First-principles data

O3-sodium cobalt oxide (R-3m, No. 166), no spin; r²SCAN+U; rigidity modulus 107 GPa; Young's modulus 262 GPa
Pd6CuZn (P4/mmm); DFT (r2SCAN); rigidity modulus 43.1 GPa; Young's modulus 119 GPa; Poisson's ratio ν 0.39; mass per unit volume 11.1 g/cm³; bulk modulus (K) 175 GPa; universal anisotropy factor AU 1.6
Sr12CaAu7 (R-3); DFT (r2SCAN); rigidity modulus 9 GPa; Young's modulus 24 GPa
cobalt aluminate spinel; r²SCAN+U; rigidity modulus 100 GPa; Young's modulus 260 GPa; Poisson's ratio ν 0.30; mass per unit volume 4.41 g/cm³; bulk modulus (K) 211 GPa; universal anisotropy factor AU 0.80 [measured: Young's modulus = 285 GPa (ceramic, 298 K, extrapolated to zero porosity), density = 4.37 g/cm³ (293 K)]
La2Zn2In (P4/mbm, No. 127); DFT (r2SCAN); rigidity modulus 25.4 GPa; Young's modulus 65.7 GPa; Poisson's ratio ν 0.29; mass per unit volume 6.78 g/cm³; bulk modulus (K) 51.8 GPa; universal anisotropy factor AU 0.58
BaHfF6 (Cmme); DFT (r2SCAN); rigidity modulus 28.6 GPa; Young's modulus 75.2 GPa; Poisson's ratio ν 0.31; mass per unit volume 6.01 g/cm³; bulk modulus (K) 58.7 GPa; universal anisotropy factor AU 4.0
Ho5Ni2Bi (I4/mcm); DFT (r2SCAN); rigidity modulus 22.7 GPa; Young's modulus 60.9 GPa; Poisson's ratio ν 0.34; mass per unit volume 9.88 g/cm³; bulk modulus (K) 64.7 GPa; universal anisotropy factor AU 0.92
beta-TeO2 (Pbca); r²SCAN+rVV10; rigidity modulus 21.3 GPa; Young's modulus 53.2 GPa; Poisson's ratio ν 0.25; mass per unit volume 5.78 g/cm³; bulk modulus (K) 28.5 GPa; universal anisotropy factor AU 3.0 [measured: density = 5.9 g/cm³ (tellurite, specific gravity of mineral), bulk modulus = 51.3 GPa (orthorhombic); TeO2 (P41212): Young's modulus = 45 GPa; TeO2 (paratellurite, P41212): shear modulus = 20.4 GPa (298 K, isotropic average); TeO2 (tetragonal, P41212): Poisson's ratio = 0.314 (298 K, Hill average from single-crystal constants, ultrasonic pulse)]
WMoRhPt (Pmmm); DFT (r2SCAN); rigidity modulus 166 GPa; Young's modulus 422 GPa; Poisson's ratio ν 0.27; mass per unit volume 16.1 g/cm³; bulk modulus (K) 307 GPa; universal anisotropy factor AU 1.1
LiTi(CN2)2 (Pbcn, No. 60); DFT (r2SCAN); rigidity modulus 31 GPa; Young's modulus 84 GPa
Bi3IrO7 (Cmcm, No. 63); DFT (r2SCAN); rigidity modulus 66 GPa; Young's modulus 174 GPa
Cu3ScO6 (C2/m); DFT (r2SCAN); rigidity modulus 48 GPa; Young's modulus 123 GPa
Pt6ZnSb (P4/mmm); DFT (r2SCAN); rigidity modulus 66.2 GPa; Young's modulus 181 GPa; Poisson's ratio ν 0.37; mass per unit volume 18 g/cm³; bulk modulus (K) 223 GPa; universal anisotropy factor AU 0.09
TaNb4Zn (P4/mmm, No. 123); DFT (r2SCAN); rigidity modulus 47.7 GPa; Young's modulus 131 GPa; Poisson's ratio ν 0.37; mass per unit volume 9.87 g/cm³; bulk modulus (K) 172 GPa; universal anisotropy factor AU 0.38
V2WRe (P4_2/mmc, No. 131); DFT (r2SCAN); rigidity modulus 105 GPa; Young's modulus 279 GPa
YCu5Si3 (Pnma); DFT (r2SCAN); rigidity modulus 61 GPa; Young's modulus 159 GPa